* La4YAg5 (P4/mmm): DFT-r2SCAN mean La Bader volume 24.9 Å^3, mean Y Bader volume 17.4 Å^3, mean Ag Bader volume 30.5 Å^3
* MgGa4O7 (No. 15): DFT-r2SCAN mean Mg Bader volume 5.0 Å^3, mean Ga Bader volume 8.5 Å^3, mean O Bader volume 15.4 Å^3
* AgOCN (P21/m): r2SCAN+rVV10 mean Ag Bader volume 19.8 Å^3, mean C Bader volume 5.5 Å^3, mean O Bader volume 16.3 Å^3, mean N Bader volume 14.4 Å^3
* Ca2PbSnTe4 (P4/mmm): r2SCAN+rVV10 mean Ca Bader volume 15.1 Å^3, mean Pb Bader volume 26.8 Å^3, mean Sn Bader volume 25.9 Å^3, mean Te Bader volume 44.6 Å^3
* double perovskite Cs2NaHoCl6: r2SCAN+rVV10 mean Cs Bader volume 38.3 Å^3, mean Na Bader volume 8.6 Å^3, mean Ho Bader volume 14.2 Å^3, mean Cl Bader volume 33.2 Å^3
* Pt5Ga (No. 65): DFT-r2SCAN mean Pt Bader volume 16.1 Å^3, mean Ga Bader volume 10.0 Å^3
* Rb4(O2)Br3 (No. 15): r2SCAN+rVV10 mean Rb Bader volume 28.3 Å^3, mean O Bader volume 16.2 Å^3, mean Br Bader volume 46.2 Å^3
* CuScSnTe2Se (No. 63): DFT-r2SCAN mean Cu Bader volume 14.6 Å^3, mean Sc Bader volume 11.5 Å^3, mean Sn Bader volume 24.2 Å^3, mean Te Bader volume 35.6 Å^3, mean Se Bader volume 27.5 Å^3
* CaCu6Au6 (No. 71): DFT-r2SCAN mean Ca Bader volume 12.3 Å^3, mean Cu Bader volume 11.6 Å^3, mean Au Bader volume 20.1 Å^3
* Hf4V2C3S3 (C2/c): DFT-r2SCAN mean Hf Bader volume 11.8 Å^3, mean V Bader volume 9.6 Å^3, mean C Bader volume 13.6 Å^3, mean S Bader volume 19.9 Å^3
* LaRh2In5 (No. 71): DFT-r2SCAN mean La Bader volume 25.3 Å^3, mean Rh Bader volume 22.8 Å^3, mean In Bader volume 22.0 Å^3
* LaGaO3 (No. 127): DFT-r2SCAN mean La Bader volume 17.4 Å^3, mean Ga Bader volume 6.5 Å^3, mean O Bader volume 11.6 Å^3